NaGaH [R-3m]
functional: DFT (r2SCAN)
cell volume (hexagonal axes, 18 atoms): 305.3 Å³

InNi4Y [F-43m]
functional: DFT (r2SCAN)
unit cell volume (24 atoms): 342.1 Å³
volume per atom: 14.25 Å³